Simulation summary

Within DFT-r2SCAN, Sr2Zn15Al2 (space group R-3m) is found to have a ρλ product along the least favorable axis of 22.8 ×10⁻¹⁶ Ω m².